Computed values

compound & space group & functional & reflectance at 58.4 nm by TDDFT [%] & reflectance at 30.4 nm by TDDFT [%] & depth of absorption at 58.4 nm by TDDFT [nm] & depth of absorption at 30.4 nm by TDDFT [nm] \\
\hline
tetragonal Be18Si5C14 & P-4m2, #115 & r²SCAN & 42.4 & 0.83 & 9.2 & 56.7 \\